First-principles data

At the LDA level, Sb2S3 [C2/m] shows a cell volume V (Z = 4) of 458.8 Å³.
According to MS1, zircon-type hafnium silicate has a cell volume V (Z = 4) of 257.9 Å³ and a volume per atom of 10.75 Å³.
At the r²SCAN level, Sc₂SeS [R3̄m, No. 166] shows a cell volume V (hexagonal axes) of 228.2 Å³ and a number of formula units Z of 3.
According to PBEsol, gold has a cell volume V of 67.89 Å³ and a number of atoms in the cell of 4.